Computed values

Hf2Ti2CN3 (R-3m); SevenNet-l3i5 (machine-learned potential); unit cell volume (hexagonal axes) 261.6 Å³; number of formula units Z 3; volume per atom 10.90 Å³
PbSn2F6 (P-1); r2SCAN+rVV10; unit cell volume (9 atoms) 153.6 Å³
Zn2MgAl2 (I4/mmm); HSE06; volume of the unit cell (10 atoms) 180.6 Å³
Al5As4P (I-4); PBEsol; volume of the unit cell (20 atoms) 448.9 Å³; volume per atom 22.45 Å³
aluminum antimonide; PBEsol; cell volume 233.4 Å³; number of formula units Z 4
WMo3Ni4 (P-6m2); MACE-MPA-0 (machine-learned potential); unit-cell volume 106.7 Å³; number of atoms in the cell 8
Ni2GeSi (Pmc21); PBE; volume of the unit cell 103.8 Å³; number of formula units Z 2
Na4Au2CS (Amm2); PBEsol; cell volume 309.3 Å³; number of formula units Z 2
Pb5C4Ge (Imm2); PET-OMat-S (machine-learned potential); unit cell volume 430.3 Å³; number of atoms in the cell 20
layered perovskite strontium orthotitanate; r2SCAN; cell volume (Z = 2) 190.3 Å³; volume per atom 13.59 Å³
CuGaI4 (I-4); r2SCAN+SOC; unit-cell volume (Z = 2) 454.8 Å³
Cu2ZnSnS4 (I-42m); MACE-MPA-0 (machine-learned potential); unit cell volume (Z = 2) 326.5 Å³; volume per atom 20.41 Å³
InAs2O6 (R3c); HSE06; unit cell volume (hexagonal axes) 1603 Å³; number of formula units Z 12
BaSbO2Cl (Cmcm); PBEsol; cell volume V 406.9 Å³; number of formula units Z 4; volume per atom 20.34 Å³
BiTaO4 (Cmcm); PBEsol; cell volume 421.3 Å³; number of atoms in the cell 24; volume per atom 17.55 Å³
NaBiW2O8 (I-4); r2SCAN+rVV10; unit cell volume 312.0 Å³; number of atoms in the cell 24; volume per atom 13.00 Å³